We ran DFT (r2SCAN) on BaRu2H7 in Cmmm and found that its conventional cell volume (Z = 2) is 187.8 Å³.
We ran r2SCAN+rVV10 on V2CdCl6 in C2/m (remark: not the ground state) and found that its conventional cell volume (Z = 2) is 407.8 Å³.
We ran hybrid DFT (HSE06) on Ti2Ga in P-62m and found that its conventional cell volume (6 atoms) is 98.26 Å³.
We ran DFT (r2SCAN) on PdZn4 in Immm and found that its conventional cell volume is 140.8 Å³, its number of atoms in the cell is 10 and its volume per atom is 14.08 Å³.